According to MS2, BaBrO6Rh (P312) has an E_form of -1.00 eV per atom.

According to PBE0, F5RbZr (P-1) has an E_form of -3.71 eV per atom.

According to r2SCAN, YRh4Ge6 (I-42m) has an E_form of -0.60 eV per atom.

At the r2SCAN+rVV10 level, BiNbO3 (P-1) shows an E_form of -2.27 eV per atom.

At the optB86b-vdW level, AgBr3Hg (Cmc2_1) shows an E_form of -0.35 eV per atom.

At the r2SCAN level, CdLi2Sb (Fm-3m) shows an E_form of -0.44 eV per atom.

According to PBEsol, CdPd2 (P6_3/mmc) has an E_form of -0.27 eV per atom.

According to r2SCAN, ZnMnCr4Se8 (F-43m) has an E_form of -0.88 eV per atom.

At the r2SCAN+rVV10 level, SrSnOTe (Pbcm) shows an E_form of -1.67 eV per atom.

According to revTPSS, C2MgTc (R-3m) has an E_form of 0.43 eV per atom.

According to r2SCAN+U, CoO4Sb (Cmmm) has an E_form of -1.42 eV per atom.

According to BEEF-vdW, FeNi8Pt3 (P2/m) (remark: doubtful: it includes the strain energy of another functional's geometry) has an E_form of -0.07 eV per atom.

At the r2SCAN level, Cu2RhSc4Zn (R-3m) shows an E_form of -0.50 eV per atom.

At the PBEsol level, AgAl3AuSr (P6_3/mmc) shows an E_form of -0.44 eV per atom.

At the r2SCAN+rVV10 level, C14H16N2O2 (C2/c) shows an E_form of -0.15 eV per atom.

According to PET-OMAD-S (machine-learned potential), AgAl2GaZn (I4mm) has an E_form of 0.13 eV per atom.